According to OFR2, SrNi3 [R-3m] has a cell volume (hexagonal axes, Z = 3) of 212.6 Å³. At the MEAM (force field) level, L12 Ni<sub>3</sub>Pt shows a cell volume of 47.83 Å³ and a number of formula units Z of 1. According to DFT-r2SCAN, Mn<sub>2</sub>ZrB<sub>4</sub> [Imm2] has a cell volume of 136.5 Å³ and a number of formula units Z of 2. According to r2SCAN+rVV10, PaBa<sub>2</sub>Na<sub>3</sub>Se<sub>6</sub> [C2/m] has a cell volume (Z = 2) of 709.4 Å³. According to DFT-PBEsol, wurtzite indium nitride [P6<sub>3</sub>mc] has a cell volume of 62.00 Å³ and a number of atoms in the cell of 4. At the DFT-PBEsol level, AlRhLi<sub>2</sub> [F-43m] shows a cell volume of 209.1 Å³ and a number of formula units Z of 4. At the LAK level, GaIr<sub>2</sub>Sc<sub>3</sub> [P4/mmm] shows a cell volume of 107.0 Å³ and a number of atoms in the cell of 6. According to r2SCAN+rVV10, Zr<sub>4</sub>YN<sub>4</sub> [Cm] has a cell volume (18 atoms) of 250.0 Å³. According to DFT-HSE06, PbZnB<sub>2</sub>O<sub>6</sub> [R-3] has a cell volume (hexagonal axes) of 305.7 Å³ and a number of atoms in the cell of 30. According to DFT-PBE, Sm2Mn2In [P4/mbm] has a cell volume of 230.4 Å³, a number of atoms in the cell of 10 and a volume per atom of 23.04 Å³. At the rev-vdW-DF2 level, PdAg<sub>2</sub>Br<sub>6</sub> [R-3] shows a cell volume (hexagonal axes) of 696.6 Å³ and a number of formula units Z of 3. At the r2SCAN+U level, CsPuP<sub>2</sub>O<sub>8</sub> [P-3] shows a cell volume of 209.0 Å³ and a number of formula units Z of 1.